formula  symmetry  functional  remark  result
Mn2CoNi  P2/m  DFT-PBE  not the ground state; doubtful  net moment per formula unit 6.63 μB
Ba6SnNb4O18  R-3m  DFT-r2SCAN  -  magnetic moment 0.00 μB per formula unit
HfMoTe2Se2  P-3m1  rev-vdW-DF2  -  net moment 0.00 μB per formula unit
Ra2MgH2S2  I4/mmm  DFT-HSE06  -  total spin moment 0.00 μB/formula unit
MnFeAl10  P312  DFT-r2SCAN  -  net moment 0.00 μB per formula unit
Ba4Bi2O  I4mm  r2SCAN+rVV10  -  magnetic moment 0.00 μB per formula unit
Ag6Ti2MnF18  P-3m1  PBE+U  another spin order may be lower  net magnetic moment 3.00 μB per formula unit
Rh4AlSi3  R3  DFT-r2SCAN  -  magnetic moment per formula unit 0.00 μB
Hf4N3  R3m  DFT-r2SCAN  -  magnetic moment per formula unit 0.68 μB
Ru3HgB  Pm-3m  MS2  another spin order may be lower  magnetic moment per formula unit 1.73 μB
PdGaCl5  Pnna  DFT-r2SCAN  -  total magnetic moment 0.00 μB/formula unit
TlHoTe4  P4/nbm  r2SCAN+rVV10  4f moments left out  total spin moment 0.00 μB per formula unit